First-principles data

1. rock-salt indium(III) arsenide: GGA-PBEsol volume of the conventional unit cell 180.2 Å³, number of formula units Z 4
2. Ti4C2SbP (P-6m2): r2SCAN meta-GGA volume of the conventional unit cell (Z = 1) 109.8 Å³, volume per atom 13.73 Å³